Simulation summary

According to r2SCAN, a Co₃Ge₄(100) slab [C2/m, monoclinic] (a half-occupied layer of Ge termination above Co) has a work function φ of 4.45 eV.
At the r2SCAN+rVV10 level, SeO2 [P42/mbc] shows an E_above_hull of 0.0 meV atom⁻¹, a cohesive energy (E_coh) of 3.55 eV/atom and a volumetric mass density of 4.24 g cm⁻³. In experiments on it, the density is 4.161 g/cm³ (downeyite, X-ray).
According to HSE06, C₆H₁₂PN₃S [R3m, rhombohedral] has a calculated electronic band gap of 5.52 eV.
At the r2SCAN level, AuCu3-type ScIn3 [Pm-3m] shows an orbital-resolved DOS at E_F for Sc 3d (eV⁻¹ per Sc atom) of 0.72, an orbital-resolved DOS at E_F for In 5s (eV⁻¹ per In atom) of 0.16 and an orbital-resolved DOS at E_F for In 5p (eV⁻¹ per In atom) of 0.26.
According to r2SCAN, the 193Ir Mössbauer spectrum of Zr2Mo3Ir [P63/mmc] has an Ir isomer shift relative to Ir metal of 1.49 mm/s.
According to r2SCAN, Ba2Ta2TeO10 [Pbca] has a main component V_zz of the EFG tensor at Ba of -4.18 ×10²¹ V/m², a (V_xx − V_yy)/V_zz at the Ba site of 0.79, a magnitude of e²qQ/h at the Ba site of 23.9 MHz, a highest Ba NQR frequency of 13.1 MHz, a main component V_zz of the EFG tensor at Ta of 14.3 ×10²¹ V/m² and a (V_xx − V_yy)/V_zz at the Ta site of 0.68.
At the r2SCAN level, CrLi₈O₆ [P6₃cm, hexagonal] shows a rigidity modulus of 53 GPa and a Young's modulus E of 131 GPa.
At the r2SCAN+U level, WFeO₄ [Pbcn, orthorhombic] shows a calculated electronic band gap of 1.69 eV.
At the r2SCAN+rVV10 level, NH₄N₂SO₂F₅ [P2₁/m, monoclinic] shows an E_above_hull of 381 meV atom⁻¹, a cohesive energy (E_coh) of 3.38 eV/atom and a volumetric mass density of 2.32 g cm⁻³.
According to r2SCAN+U+rVV10, FeCu₂Cl₆ [P1̄, triclinic] has a distance between the nearest copper and chlorine atoms of 2.18 Å and a distance between the nearest iron and chlorine atoms of 2.21 Å.
At the r2SCAN level, CdB₂H₈ [P4₂nm, tetragonal] shows a n(Cd 4d) per atom summed over filled states of 10, a centre of gravity of the occupied Cd 4d states with respect to the top of the valence band of -6.43 eV, a n(B 2p) per atom summed over filled states of 2.9, a centre of gravity of the occupied B 2p states with respect to the top of the valence band of -1.29 eV, a n(H 1s) per atom summed over filled states of 1.0 and a centre of gravity of the occupied H 1s states with respect to the top of the valence band of -2.72 eV.
At the r2SCAN+rVV10 level, Hf(HPO₄)₂·H₂O [P2₁/c, monoclinic] shows an average Hf vibrational frequency ω_av of 156 cm-1, an average H vibrational frequency ω_av of 1646 cm-1, an average P vibrational frequency ω_av of 654 cm-1 and an average O vibrational frequency ω_av of 498 cm-1.
At the r2SCAN+D3(BJ) level, AgRbSi₂ [P4/mmm, tetragonal] (remark: doubtful) shows an average high-frequency dielectric constant of 4.742 and a polarization-averaged long-wavelength refractive index of 2.178.
At the r2SCAN level, Al₂Ca₄N [I4₁/amd, tetragonal] shows a magnitude of e²qQ/h at the N site of 0.264 MHz and a highest N NQR frequency of 0.198 MHz.
According to r2SCAN, Sn₃Rh₉Y₃B₂ [P6̄2m, hexagonal] has a rigidity modulus of 76.8 GPa, a Young's modulus E of 201 GPa, a negative ratio of transverse to axial strain of 0.31, a volumetric mass density of 9.68 g cm⁻³, a modulus of hydrostatic compression of 178 GPa and an A_U of 0.15.
At the r2SCAN+rVV10 level, BiSn₂Ba [Cmcm, orthorhombic] shows a dip position in the reflection spectrum of 690 nm and a reflectivity at the dip of 53 %.